First-principles data

| Compound | Space group | Functional | E_f [eV per atom] |
|---|---|---|---|
| lutetium orthoniobate | Cmc21 | rMS-RPBEl | -2.9 |